DFT results

BaSn2 [P-3m1] | HSE06+D3 | density: 6.18 g/cm³ | energy above competing phases: -26 meV/atom
Cd4S2SeTe [R3m] | DFT-PBEsol | lowest optical phonon at the zone centre (negative if imaginary): 23.97 cm⁻¹
strontium lutetium oxide [Cmcm], put: donor, on: anion, density: saturated, kelvin: 300, level: hse06-edges | py-sc-fermi, on r2SCAN's energies with HSE06's band edges | log10 of the free electrons per cm³ at 300 K: 17.2 | log10 of the dissolved donor atoms per cm³: 19.0 | Fermi level at 300 K, below the conduction-band bottom: 0.11 eV
MgZn3O4 [Cm] | DFT-r2SCAN (remark: signs depend on the cell's orientation) | second-harmonic coefficient (d31): 6.20 pm/V | second-harmonic coefficient (d11): 4.82 pm/V | second-harmonic coefficient (d33): -4.63 pm/V | second-harmonic coefficient (d12): -4.17 pm/V | second-harmonic coefficient (d13): 1.48 pm/V | second-harmonic coefficient (d32): -0.69 pm/V
Dy2OS2 [P2_1/c], self-trapped hole (STH) | DFT-r2SCAN | trapping energy: 0.03 eV | level above valence band: 0.78 eV | distortion energy: 0.75 eV
Cu3NbSe2S2 [Cmm2], substitutional N impurity at the S site | DD-RSH-CAM | transition level above valence band (+1/0): 0.68 eV | transition level below conduction band (+1/0): 2.10 eV | transition level above valence band (0/-1): 1.19 eV | transition level below conduction band (0/-1): 1.58 eV
Cs2RbHg3F12 [C2] | DFT-r2SCAN | energy above hull: 23 meV/atom | cohesive energy: 2.68 eV/atom | density: 5.57 g/cm³ | formation energy with spin-orbit coupling: -1.911 eV/atom
Sr2Ga2TaNbO10 [P-1] | SevenNet-0 (machine-learned potential) | volume: 14 Å³ per atom
CePdGa6 [P4/mmm] | DFT-r2SCAN | plasma frequency: 4.38 eV | rms Fermi velocity: 6.70 ×10⁵ m/s | resistivity times mean free path: 18.5 ×10⁻¹⁶ Ω m² | lowest plasma frequency: 3.10 eV | highest plasma frequency: 4.89 eV | resistivity times mean free path along best axis: 15.1 ×10⁻¹⁶ Ω m²
Ba2InF8 [P-1] | DFT-r2SCAN | magnetisation: 0.067 T
Sn4GeS4Se6 [P3m1] | optB88-vdW (remark: doubtful: the gap is so narrow that the bands may be crossed or inverted) | calculated smallest direct gap: 0.332 eV
Li2Cr(PO4)2 [Cc] | DFT-HSE06 | calculated band gap: 1.9 eV